| compound | symmetry | system | functional | remark | magnetic moment per atom [Bohr magnetons per atom] | expt. |
|---|---|---|---|---|---|---|
| MgS | F-43m | - | HSE06+D3 | - | 0.0 | - |
| monoclinic WO2 | - | - | HSE06+D3 | - | 0.0 | - |
| Co2Ni2Ga3Hg | Fmmm | - | PBEsol+SOC | - | 0.2 | - |
| RbCrSe2 | R-3m | spins parallel | HSEsol | - | 0.8 | - |
| NaCrP2O7 | P21/c, No. 14 | - | r²SCAN+U | - | 0.0 | - |
| Li2UZr2Se6 | C2/m, No. 12 | - | r²SCAN | - | 0.0 | - |
| Hf3ZrAsN4Te | P3m1, No. 156 | - | r²SCAN | - | 0.0 | - |
| chalcopyrite CuFeS2 | - | - | B3LYP | in its own antiferromagnetic order | 0.0 | - |
| AgBSeS | Cc, No. 9 | - | r²SCAN | - | 0.0 | - |
| Cs8Ir3O8 | C2/m, No. 12 | - | r²SCAN+rVV10 | - | 0.1 | - |
| V5CN4 | P-6m2, No. 187 | - | GGA-PBEsol | - | 0.0 | - |
| Zr4Cu3PdAl4 | P2/m, No. 10 | - | GGA-PBEsol | - | 0.2 | - |
| Ba2Au2CoO2Se2 | I4/mmm | - | HSE | doubtful: it relaxed to a cell whose proportions differ from the given one's by over 8% | 0.3 | - |
| CuAu-I-type PtMn | - | - | LAK | doubtful: it relaxed to a cell whose proportions differ from the given one's by over 8% | 0.0 | - |
| Ti3Zn4 | P63/m, No. 176 | - | r²SCAN | - | 0.1 | - |
| Fe2VCSn | P4/mmm, No. 123 | - | rMGGAC | not the ground state | 1.0 | - |
| SnRu7O16 | Cmmm, No. 65 | - | r²SCAN | - | 0.1 | - |
| Y2MgPdO5 | P42/mmc, No. 131 | - | r²SCAN | - | 0.0 | - |
| Heusler ZrCo2Al | - | - | HSE | - | 0.3 | saturation moment per atom = 0.15 μB (L2_1) |
| LuBi3O6 | R-3, No. 148 | - | HSE | - | 0.0 | - |
| Ca2MgGeO | Imma, No. 74 | - | r²SCAN | - | 0.0 | - |
| Fe4CuAl5 | P4/mmm, No. 123 | - | GGA-PBEsol | - | 0.2 | - |
| Ba2YCu4O8 | Cmmm | - | HSE06+D3 | - | 0.1 | - |
| WFe2CoP2 | Pmn21, No. 31 | - | revTPSS | the magnetic order is undecided | 0.4 | - |
| C10H11Cl4CuN3 | P-1, No. 2 | - | r²SCAN+rVV10 | - | 0.0 | - |
| YCuZnAs2 | P3m1, No. 156 | - | r²SCAN | - | 0.0 | - |
| BaCoSi | P4/nmm, No. 129 | - | r²SCAN+rVV10 | - | 0.1 | - |
| ScMn3Si | P4/nmm, No. 129 | - | r²SCAN | - | 0.0 | - |
| Co2PtPd | P4/nmm, No. 129 | (100) facet, film 5.3 angstroms in thickness | r²SCAN | - | 1.2 | - |
| PuCoC2 | Amm2, No. 38 | - | r²SCAN | - | 1.2 | - |
| Ca2CrSiO7·3H2O | R3 | - | r²SCAN+rVV10 | - | 0.0 | - |
| Hg4Cd5Se4S5 | C222, No. 21 | - | r²SCAN+rVV10 | - | 0.0 | - |